GeO2 [P43212, No. 96] was studied in DFT-PBE, where its cell volume V (12 atoms) equals 188.6 Å³.
WMo2C2O2 [R-3m] was studied in DFT (r2SCAN), where its unit cell volume (hexagonal axes) equals 463.3 Å³ and its number of formula units Z equals 6.
TbNiAl [P-62m] was studied in DFT (r2SCAN), where its volume of the conventional unit cell equals 162.2 Å³, its number of formula units Z equals 3 and its volume per atom equals 18.02 Å³.
Within GFN1-xTB (tight binding), ZrS2 [Fm-3m, No. 225] is found to have a unit cell volume (Z = 4) of 244.7 Å³.
Ga2SbSe4 [I4/m] was studied in DFT (r2SCAN), where its volume of the conventional unit cell (Z = 2) equals 376.1 Å³ and its volume per atom equals 26.87 Å³.
Tc2Al [I4/mmm, No. 139] was studied in PET-OMAD-S (machine-learned potential), where its unit cell volume (Z = 2) equals 82.55 Å³.
Within DFT (LDA), Zr3GeAs [Cmcm, No. 63] is found to have a conventional cell volume of 401.1 Å³, a number of formula units Z of 4 and a volume per atom of 20.06 Å³.
HfZr2O5Te [P-3m1] was studied in r2SCAN+rVV10, where its unit-cell volume equals 250.2 Å³, its number of formula units Z equals 2 and its volume per atom equals 13.90 Å³.
MgSnN2 [Cm, No. 8] was studied in PET-OMAD-S+D3(BJ) (machine-learned potential), where its cell volume (Z = 4) equals 219.0 Å³.
Sn [R-3, No. 148] was studied in MACE-MPA-0 (machine-learned potential) (remark: doubtful: this method may have relaxed the cell to another structure than the given one), where its conventional cell volume (hexagonal axes, 24 atoms) equals 784.7 Å³ and its volume per atom equals 32.69 Å³.
Within MACE-MPA-0 (machine-learned potential), Ba2LaAcO4Cl2 [Amm2] is found to have a unit cell volume (20 atoms) of 487.9 Å³.
Ba2HgS3 [Pnma, No. 62] was studied in DFT (r2SCAN), where its unit cell volume equals 688.4 Å³ and its number of atoms in the cell equals 24.
L21 TiMnCo2 was studied in DFT (r2SCAN), where its cell volume V (Z = 4) equals 200.0 Å³ and its volume per atom equals 12.50 Å³.
face-centered cubic Li was studied in revPBE, where its cell volume V equals 84.20 Å³ and its number of atoms in the cell equals 4.
wurtzite CuI was studied in DFT-PBEsol, where its unit cell volume (Z = 2) equals 104.9 Å³.
Within PET-OMAD-S (machine-learned potential), LaRu2Si2 [I4/mmm, No. 139] is found to have a cell volume (Z = 2) of 173.8 Å³.
Within DFT-PBEsol, Sr4Ni3Sb [Pmm2] is found to have a volume of the conventional unit cell of 215.0 Å³ and a number of formula units Z of 1.
Within DFT (r2SCAN), CdMgZnSSe2 [Cc, No. 9] is found to have a unit cell volume (Z = 4) of 592.1 Å³.
Within PBE+D3(BJ), hexagonal LiO is found to have a unit cell volume of 64.63 Å³, a number of atoms in the cell of 8 and a volume per atom of 8.078 Å³.
Within DFT-PBEsol, KLaHfScO6 [F-43m, No. 216] is found to have a cell volume V (40 atoms) of 544.6 Å³.
BiSbS2 [P3m1, No. 156] was studied in PBE+D3(BJ), where its cell volume (Z = 3) equals 313.0 Å³.
Within DFT (r2SCAN), ScWGe2 [Immm, No. 71] is found to have a unit cell volume of 829.9 Å³, a number of atoms in the cell of 48 and a volume per atom of 17.29 Å³.
AgHg2GaSeS3 [Cm, No. 8] was studied in DFT (r2SCAN), where its unit cell volume (16 atoms) equals 392.4 Å³.
Within DFT-PBEsol, MgRh4Al3 [P4/mmm, No. 123] is found to have a unit cell volume (Z = 1) of 107.7 Å³.
Within DFT-PBEsol, tetragonal Sr2FeMoO6 [I4/mmm, No. 139] is found to have a cell volume of 243.8 Å³, a number of formula units Z of 2 and a volume per atom of 12.19 Å³.
Within DFT (r2SCAN), LaGaTe2 [R-3m, No. 166] is found to have a unit cell volume (hexagonal axes) of 417.1 Å³, a number of formula units Z of 3 and a volume per atom of 34.76 Å³.
Within r2SCAN+rVV10, CsCdAlCl6 [P312, No. 149] is found to have a unit-cell volume of 277.7 Å³, a number of formula units Z of 1 and a volume per atom of 30.86 Å³.
Within GFN1-xTB (tight binding), ScTi3N4 [Pm-3m, No. 221] is found to have a conventional cell volume of 74.41 Å³ and a number of formula units Z of 1.
Within DFT-PBE, ErFe2SiC [Cmcm, No. 63] is found to have a conventional cell volume of 258.6 Å³ and a number of formula units Z of 4.
ordered MgS0.5Se0.5 [R3m, No. 160] was studied in DFT-PBE, where its unit cell volume (hexagonal axes) equals 298.9 Å³ and its number of atoms in the cell equals 12.
Cs3ZnH5 [I4/mcm, No. 140] was studied in DFT (r2SCAN), where its cell volume equals 830.2 Å³ and its number of atoms in the cell equals 36.
Within r2SCAN+U, Cd2FeNbO6 [R3, No. 146] is found to have a volume of the unit cell (hexagonal axes, Z = 3) of 352.5 Å³.